Calculated properties

According to PBEsol, Ba2ZrTiO6 (Amm2) has a cell volume of 278.5 Å³, a number of atoms in the cell of 20 and a volume per atom of 13.92 Å³. At the r²SCAN level, scandium monogermanide (ScGe) (Pnma) shows a unit cell volume of 152.3 Å³, a number of atoms in the cell of 8 and a volume per atom of 19.04 Å³. According to r²SCAN, Ca5 Mg1 S2 Te4 (C2/m) has a unit cell volume (Z = 2) of 686.3 Å³. According to r²SCAN, Ag3 Ge2 Na1 O6 (P6₃22) has a volume of the unit cell (Z = 2) of 290.6 Å³. According to PBE, molybdenum dinitride (MoN₂) (P6₃/mmc) has a unit cell volume (6 atoms) of 57.36 Å³. At the r2SCAN+D3(BJ) level, 1T-niobium ditelluride (P3̄m1) shows a unit cell volume (Z = 1) of 80.81 Å³. According to LDA, In3Te4 (R-3m) has a conventional cell volume (hexagonal axes, 21 atoms) of 619.9 Å³. According to r²SCAN, AlB2-type scandium diboride has a conventional cell volume (Z = 1) of 30.16 Å³.